DFT results

| Formula | Space group | Method | Remark | Piezoelectric stress coefficient (e14) [C/m²] | Piezoelectric stress coefficient (e16) [C/m²] | Piezoelectric stress coefficient (e21) [C/m²] | Piezoelectric stress coefficient (e22) [C/m²] | Piezoelectric stress coefficient (e23) [C/m²] | Piezoelectric stress coefficient (e25) [C/m²] |
|---|---|---|---|---|---|---|---|---|---|
| NaDyNiWO6 | P21 | r2SCAN+U and HSE06 | signs depend on the cell's orientation | 0.05 | 0.21 | 0.54 | 0.46 | 0.40 | -0.15 |